MgAg (space group Pnma)
functional: DFT (r2SCAN)
convex hull distance ΔE_hull: 42 meV atom⁻¹
cohesive energy of the solid: 2.46 eV/atom
density of states at the Fermi level: 0.31 per eV per atom
unrenormalized Sommerfeld coefficient γ_0: 1.44 mJ/(mol K²)
volumetric mass density: 6.04 g/cm^3
experiment: MgAg (beta', Pm-3m): density 6.05 g/cm³ (single crystal, 250 K)

Mn6FeIr (space group P4/mmm)
functional: DFT (r2SCAN)
convex hull distance ΔE_hull: 23 meV atom⁻¹
cohesive energy of the solid: 4.05 eV/atom
density of states at the Fermi level: 0.41 per eV per atom
unrenormalized Sommerfeld coefficient γ_0: 7.76 mJ/(mol K²)
volumetric mass density: 8.79 g/cm^3
formation energy E_f calculated with spin–orbit coupling (SOC): -0.156 eV/atom

CrRh (space group C2/m)
functional: DFT (r2SCAN)
cohesive energy of the solid: 4.59 eV/atom
density of states at the Fermi level: 0.75 per eV per atom
unrenormalized Sommerfeld coefficient γ_0: 3.52 mJ/(mol K²)
volumetric mass density: 9.45 g/cm^3

Mn2RhS6 (space group C2/m)
functional: r2SCAN+rVV10
convex hull distance ΔE_hull: 78 meV atom⁻¹
cohesive energy of the solid: 4.12 eV/atom
density of states at the Fermi level: 0.40 per eV per atom
unrenormalized Sommerfeld coefficient γ_0: 8.55 mJ/(mol K²)
volumetric mass density: 4.12 g/cm^3